First-principles data

DFT-HSE06 run on (NH4)4Rh(NO3)Cl6 (R32) finished: computed energy band gap = 3.47 eV
DFT-HSE06 run on InGaTe (No. 156) finished: computed energy band gap = 0.00 eV
DFT-HSE06 run on BaBeP2O7 (P-1) finished: computed energy band gap = 7.73 eV
DFT-r2SCAN run on Ag2SiP2 (No. 122) finished: computed energy band gap = 0.36 eV